Simulation summary

Task: estimate the r²SCAN result for Co$_8$HfMg$_3$ [P3m1].
Answer: density of states within about 0.4 eV of the Fermi energy 0.827 states/eV per atom, spin polarization near the Fermi level -56.75 % and maximum site-projected spin moment 1.723 μ_B

Task: estimate the SevenNet-l3i5 (machine-learned potential) result for CdMnO$_3$Zn [P$\bar{3}$m1] (on the lattice of MgCdZnO3) (remark: without LO-TO splitting).
Answer: maximum zone-center phonon frequency (no LO-TO splitting) 482 cm^-1

Q: What does r²SCAN give for MgO$_3$Zn$_2$ [Imm2]?
A: The 11 component of the elastic stiffness tensor in Voigt notation is 224 GPa, the 12 component of the elastic stiffness tensor in Voigt notation is 75.9 GPa, the 13 component of the elastic stiffness tensor in Voigt notation is 127 GPa, the 22 component of the elastic stiffness tensor in Voigt notation is 220 GPa, the 23 component of the elastic stiffness tensor in Voigt notation is 127 GPa and the 33 component of the elastic stiffness tensor in Voigt notation is 166 GPa.

Q: What does r2SCAN shifted to the HSE06 gap give for ClH$_2$O$_6$RbSe$_2$Zn [P2/c]?
A: The n (λ = 589 nm, E at 24° to a) is 1.70, the n (E ∥ b, λ = 589 nm) is 1.71 and the refractive index (589 nm, 11° from c) is 1.77.

Task: estimate the r²SCAN result for HLiO$_5$PSn [P$\bar{1}$].
Answer: calculated band-gap energy 3.11 eV

Task: estimate the r²SCAN result for ordered Ba$_{0.5}$Sr$_{1.5}$Si [Pmc2$_1$] (at 300 K).
Answer: phonon frequency at 50% of cumulative κ$_{lat}$ (grain size 100 nm) 41 cm^-1 and phonon frequency at 90% of cumulative κ$_{lat}$ (grain size 100 nm) 121 cm^-1

Task: estimate the r2SCAN+rVV10 result for the Ga$_3$RhSc$_2$ (10$\bar{1}$0) surface [P6$_3$/mmc] (4.5 Å film).
Answer: γ$_{surf}$ 1.55 J/m²

As measured, Rb2O (antifluorite, Fm-3m) has a formation enthalpy of -1.14 eV/atom (298 K).
Q: What does HSE06 give for dirubidium oxide (Rb$_2$O) [R$\bar{3}$m] (remark: doubtful: it includes the strain energy of another functional's geometry)?
A: The ΔH$_f$ is -0.86 eV per atom.

Q: What does r2SCAN+U give for jimboite (manganese orthoborate)?
A: The 44 component of the elastic stiffness tensor in Voigt notation is 36.0 GPa, the 55 component of the elastic stiffness tensor in Voigt notation is 58.4 GPa and the 66 component of the elastic stiffness tensor in Voigt notation is 47.9 GPa.

Task: estimate the r²SCAN result for Ca$_3$Ce$_3$La$_7$N$_{13}$ [R3].
Answer: density ρ 6.25 g cm⁻³, E$_{hull}$ (compound itself excluded from the hull) 24 meV atom⁻¹ and cohesive energy 5.65 eV per atom

Task: estimate the r²SCAN result for Cu4BeZn3 [P4/mmm].
Answer: atomic volume 11.7 Å3/atom

Q: What does r²SCAN give for Al$_8$La [I4/mmm]?
A: The 11 component of the elastic stiffness tensor in Voigt notation is 99.5 GPa, the 12 component of the elastic stiffness tensor in Voigt notation is 39.6 GPa, the 13 component of the elastic stiffness tensor in Voigt notation is 54.6 GPa, the 33 component of the elastic stiffness tensor in Voigt notation is 93.4 GPa, the 44 component of the elastic stiffness tensor in Voigt notation is 34.1 GPa and the 66 component of the elastic stiffness tensor in Voigt notation is 14.7 GPa.

Q: What does r2SCAN + SOC give for holes in Sc4Ti3O12 [P1]?
A: The peak τ-scaled power factor σS²/τ at 300 K is 17 ×10¹⁰ W/(m K² s), the peak τ-scaled power factor σS²/τ at 600 K is 20 ×10¹⁰ W/(m K² s) and the peak τ-scaled power factor σS²/τ at 900 K is 20 ×10¹⁰ W/(m K² s).

Q: What does HSE06 give for the (110) surface of Zr5Ti4Ir4 [I4/m] (7.5 Å film)?
A: The density of states within about 0.2 eV of the Fermi energy is 0.597 states/eV per atom.

Task: estimate the r2SCAN with HSE06 band edges result for H$_{\mathrm{i}}$ in As$_4$BaMg$_5$ [P$\bar{3}$m1].
Answer: trap level E$_t$ − E$_v$ (+/−) 0.55 eV and trap depth E$_c$ − E$_t$ (+/−) 0.83 eV

Task: estimate the r2SCAN+rVV10 result for As$_3$Ge$_2$Hg$_2$P [C2].
Answer: B$_0$ 67 GPa